Q: What does r2SCAN give for Ta11Pd (No. 65)?
A: The volume of the unit cell is 2164 Å³, the number of atoms in the cell is 120 and the volume per atom is 18.03 Å³.

Task: estimate the vdW-DF3-opt2 result for germanium(IV) selenide (No. 164).
Answer: volume of the unit cell 68.24 Å³, number of atoms in the cell 3 and volume per atom 22.75 Å³

Task: estimate the CHGNet 0.3.0 (machine-learned potential) result for MgZnCo4S8 (No. 216).
Answer: volume of the unit cell 913.7 Å³, number of formula units Z 4 and volume per atom 16.32 Å³

Task: estimate the rMS-RPBEl result for Sc4FeCo3 (P4/mmm).
Answer: volume of the unit cell 123.9 Å³ and number of formula units Z 1

Task: estimate the HSE06 result for MgZn3Sn4As8 (No. 1).
Answer: volume of the unit cell 416.9 Å³, number of formula units Z 1 and volume per atom 26.06 Å³

Task: estimate the r2SCAN result for Cs3Li3Sb2 (No. 166).
Answer: volume of the unit cell (hexagonal axes) 961.5 Å³ and number of formula units Z 3

Q: What does SevenNet-l3i5 (machine-learned potential) give for cubic K2SiF6 (Fm-3m)?
A: The volume of the unit cell (36 atoms) is 562.6 Å³ and the volume per atom is 15.63 Å³.

Q: What does r²SCAN+rVV10 give for HgGe2Sb2 (R-3m)?
A: The volume of the unit cell (hexagonal axes) is 375.5 Å³, the number of formula units Z is 3 and the volume per atom is 25.03 Å³.

Task: estimate the rigid-ion Morse (force field) result for BaCaSn2O6 (No. 6) (remark: doubtful).
Answer: volume of the unit cell 135.2 Å³ and number of atoms in the cell 10

Task: estimate the PBEsol result for PtAu (Pm-3m).
Answer: volume of the unit cell 32.16 Å³, number of formula units Z 1 and volume per atom 16.08 Å³

Task: estimate the r2SCAN result for gadolinium monosilicide (No. 62).
Answer: volume of the unit cell 178.1 Å³ and number of atoms in the cell 8

Task: estimate the r2SCAN result for Ta3Mo (P4/nmm).
Answer: volume of the unit cell 138.7 Å³ and number of formula units Z 2

Task: estimate the Stillinger-Weber (force field) result for Cd2STe (P-4m2).
Answer: volume of the unit cell 116.5 Å³ and number of formula units Z 1

Task: estimate the PBEsol result for nickel monohydride (No. 131).
Answer: volume of the unit cell 27.02 Å³ and number of formula units Z 2

Q: What does r²SCAN+rVV10 give for InGeSb (No. 12)?
A: The volume of the unit cell (24 atoms) is 726.7 Å³ and the volume per atom is 30.28 Å³.

Task: estimate the r2SCAN result for La2Ir3Al9 (No. 63).
Answer: volume of the unit cell (Z = 4) 977.2 Å³ and volume per atom 17.45 Å³

Task: estimate the r2SCAN result for Zr2VTe4 (C2/m).
Answer: volume of the unit cell 373.5 Å³ and number of atoms in the cell 14

Q: What does SevenNet-l3i5 (machine-learned potential) give for VTi2Si6 (No. 69)?
A: The volume of the unit cell is 492.9 Å³, the number of formula units Z is 4 and the volume per atom is 13.69 Å³.

Task: estimate the rigid-ion Morse (force field) result for tetragonal rutile tin(IV) oxide.
Answer: volume of the unit cell (Z = 2) 71.80 Å³

Q: What does PET-OMat-S (machine-learned potential) give for Ta3Nb3Pt2 (No. 25)?
A: The volume of the unit cell is 140.2 Å³, the number of formula units Z is 1 and the volume per atom is 17.52 Å³.

Task: estimate the PET-MAD-S 1.6 (machine-learned potential) result for SiSn (No. 8).
Answer: volume of the unit cell 322.7 Å³ and number of atoms in the cell 12

Q: What does r2SCAN give for Ti6CuZn5 (No. 65)?
A: The volume of the unit cell (Z = 2) is 366.0 Å³.

Task: estimate the PBEsol result for Ti2NiAl5 (P2).
Answer: volume of the unit cell 120.3 Å³ and number of atoms in the cell 8

Q: What does PBEsol give for CoPt5Ni6 (No. 71)?
A: The volume of the unit cell (24 atoms) is 299.8 Å³ and the volume per atom is 12.49 Å³.

Task: estimate the r2SCAN result for Mg2OsH6 (No. 225).
Answer: volume of the unit cell (Z = 4) 293.4 Å³

Q: What does PET-OMAD-S (machine-learned potential) give for WNi2 (No. 71)?
A: The volume of the unit cell is 72.20 Å³ and the number of formula units Z is 2.

Q: What does SevenNet-0+D3(BJ) (machine-learned potential) give for K5Na3O4 (No. 44)?
A: The volume of the unit cell is 506.8 Å³ and the number of formula units Z is 2.

Q: What does WC give for rock-salt AlAs (Fm-3m)?
A: The volume of the unit cell (Z = 4) is 145.6 Å³.

Q: What does SCAN give for Co3Fe (No. 221)?
A: The volume of the unit cell is 43.78 Å³, the number of formula units Z is 1 and the volume per atom is 10.95 Å³.

Q: What does r2SCAN give for AlSi6 (No. 166)?
A: The volume of the unit cell (hexagonal axes) is 3431 Å³ and the number of atoms in the cell is 168.

Task: estimate the PBEsol result for Cd2Hg2ZnSe5 (No. 119).
Answer: volume of the unit cell (20 atoms) 546.3 Å³

Task: estimate the PBEsol result for ditantalum silicide (No. 164).
Answer: volume of the unit cell (3 atoms) 51.49 Å³